Computed values

Ca₉O₂F₁₄ (space group P-3, No. 147)
functional: DFT (r2SCAN)
50 K vibrational entropy: 25 J/(mol K)
100 K vibrational entropy: 132 J/(mol K)
200 K vibrational entropy: 385 J/(mol K)
298 K vibrational entropy: 585 J/(mol K)
600 K vibrational entropy: 988 J/(mol K)
1000 K vibrational entropy: 1300 J/(mol K)

rock-salt TiN (space group Fm-3m, No. 225)
functional: r2SCAN, harmonic, at constant volume
C_v (r2SCAN, harmonic, T = 298 K): 36.6 J/(mol K)
measured: heat capacity 37.22 J/(mol K) (300 K)

Nb2S (space group P4/nmm), +3% uniaxial strain along [110]
functional: PBEsol+DMFT
electronic specific heat coefficient C_el/T: 5.811 mJ/(mol K²)

Hf2VS4 (space group C2/m)
functional: DFT (r2SCAN)
formation energy relative to the convex hull: 23 meV/atom
E_coh per atom: 5.79 eV per atom
total DOS at the Fermi energy: 0.33 per eV per atom
bare Sommerfeld coefficient: 5.46 mJ/(mol K²)
mass per unit volume: 6.82 g/cc
spin-orbit-corrected formation energy per atom: -1.611 eV per atom